Calculated properties

Compound & Symmetry & Method & Remark & Result \\
\hline
LiCu2Bi8Sb & P-3m1 & r²SCAN+rVV10 & - & cell volume V (24 atoms) 696.0 Å³ \\
Nb$_{3}$Tc & P4/mmm & DFT (r2SCAN) & - & cell volume V 67.88 Å³; number of formula units Z 1 \\
Yb$_{4}$MgPd & F$\bar{4}$3m & DFT (r2SCAN) & - & cell volume V (Z = 16) 2744 Å³; volume per atom 28.58 Å³ \\
NdOsSi3 & I4mm & DFT (r2SCAN) & - & cell volume V (Z = 2) 178.8 Å³ \\
PtSe2Br2 & C2/m & rVV10 & - & cell volume V (10 atoms) 255.9 Å³; volume per atom 25.59 Å³ \\
MgNbRh$_{2}$ & P4/mmm & PET-OMat-S (machine-learned potential) & - & cell volume V 63.44 Å³; number of atoms in the cell 4 \\
Al5NP4 & Imm2 & PET-OMat-S+D3(BJ) (machine-learned potential) & - & cell volume V (Z = 2) 355.9 Å³; volume per atom 17.79 Å³ \\
Ru$_{3}$Rh$_{2}$Pt & C2/m & DFT (r2SCAN) & - & cell volume V (Z = 4) 332.6 Å³; volume per atom 13.86 Å³ \\
HfGe & Pnma & DFT (r2SCAN) & - & cell volume V (Z = 4) 145.3 Å³ \\
β-MnO2 & P42/mnm & PBE+U & - & cell volume V (6 atoms) 57.66 Å³; volume per atom 9.610 Å³ \\
TlNpO$_{3}$ & P4/mbm & DFT (r2SCAN) & - & cell volume V 163.5 Å³; number of formula units Z 2 \\
Zr$_{3}$Nb$_{2}$MoN$_{6}$ & P3m1 & DFT (PBEsol) & - & cell volume V 131.5 Å³; number of atoms in the cell 12 \\
Cs$_{3}$KHf$_{2}$O$_{6}$ & P$\bar{1}$ & DFT (r2SCAN) & - & cell volume V 495.4 Å³; number of formula units Z 2; volume per atom 20.64 Å³ \\
CdCr$_{2}$SeS$_{3}$ & Imm2 & hybrid DFT (HSE06) & - & cell volume V 565.3 Å³; number of formula units Z 4; volume per atom 20.19 Å³ \\
Pd4VSi & Pmmn & DFT (PBE) & not the ground state & cell volume V 176.3 Å³; number of formula units Z 2; volume per atom 14.69 Å³ \\
CaCe$_{3}$S$_{4}$ & Cmmm & PET-OMat-S (machine-learned potential) & - & cell volume V 371.4 Å³; number of formula units Z 2 \\
SrMnO2I & Cmcm & r²SCAN+U & - & cell volume V (20 atoms) 431.2 Å³ \\
SnSi$_{6}$C & Pm & HISS & doubtful: the cell isn't fully relaxed & cell volume V (8 atoms) 146.1 Å³; volume per atom 18.26 Å³ \\
InAl3B2P6 & P3m1 & r²SCAN+D4 & - & cell volume V 217.6 Å³; number of formula units Z 1 \\
chalcopyrite copper gallium selenide & I$\bar{4}$2d & PBE0 & - & cell volume V 353.7 Å³; number of atoms in the cell 16 \\
Li$_{3}$NiCoMnO$_{6}$ & C2 & BEEF-vdW & - & cell volume V (24 atoms) 208.3 Å³ \\
MgZnO$_{2}$ & P$\bar{4}$m2 & DFT (PBEsol) & - & cell volume V 47.27 Å³; number of atoms in the cell 4 \\
GaAlSbP & P3m1 & PBE+D3(BJ) & - & cell volume V (4 atoms) 98.48 Å³ \\
silver(I) fluoride (AgF) & P6$_{3}$/mmc & PET-OMat-S (machine-learned potential) & - & cell volume V (Z = 2) 60.52 Å³; volume per atom 15.13 Å³ \\
ScRu2P2 & I4/mmm & DFT (r2SCAN) & - & cell volume V (10 atoms) 146.7 Å³; volume per atom 14.67 Å³ \\
Ba$_{3}$Pb$_{3}$Nb$_{4}$S$_{16}$ & C2/m & PET-OMAD-S (machine-learned potential) & - & cell volume V 1405 Å³; number of formula units Z 2 \\
Hf3V3C5N & P4/mmm & DFT (PBEsol) & - & cell volume V 126.4 Å³; number of atoms in the cell 12; volume per atom 10.53 Å³ \\
ruthenium(VIII) oxide (RuO$_{4}$) & C2/c & vdW-DF2 & - & cell volume V (Z = 4) 323.7 Å³ \\
Re$_{2}$STe$_{3}$ & P3m1 & rev-vdW-DF2 & - & cell volume V (6 atoms) 138.4 Å³; volume per atom 23.06 Å³ \\
NaCl-type erbium antimonide & - & DFT (PBEsol) & - & cell volume V (8 atoms) 230.4 Å³ \\
TiPtCu & P$\bar{6}$m2 & SCAN+rVV10 & - & cell volume V (Z = 1) 42.07 Å³ \\
Cu$_{2}$SiSe$_{3}$ & Cc & r²SCAN+SOC & - & cell volume V 496.2 Å³; number of formula units Z 4 \\